DFT results

crystal & space group & theory & remark & result \\
\hline
cochromite (cobalt(II) chromite) & - & rigid-ion Morse (force field) & not the ground state & cell volume (56 atoms) 589.6 Å³ \\
L12 HfRh$_3$ & - & DFT-r2SCAN & - & cell volume V (Z = 1) 60.04 Å³; volume per atom 15.01 Å³ \\
B1 Ga3 N2 P2 & #115 & DFT-r2SCAN & - & volume of the unit cell 107.5 Å³; number of atoms in the cell 8; volume per atom 13.44 Å³ \\
Nb4AuZnC2 & P-6m2 & PET-MAD-S 1.6 (machine-learned potential) & - & unit cell volume 116.9 Å³; number of atoms in the cell 8 \\
Cd1 In4 Mg1 O8 & #216 & DFT-PBEsol & - & volume of the conventional unit cell 748.3 Å³; number of atoms in the cell 56; volume per atom 13.36 Å³ \\
C2 W1 Zr1 & #187 & DFT-PBEsol & - & volume of the unit cell (4 atoms) 44.77 Å³; volume per atom 11.19 Å³ \\
Au1 Fe1 Pt2 & #123 & PET-OMat-S (machine-learned potential) & - & conventional cell volume 61.42 Å³; number of formula units Z 1 \\
Be2InGa3Sn2As8 & P2 & DFT-r2SCAN & - & cell volume V 371.0 Å³; number of formula units Z 1 \\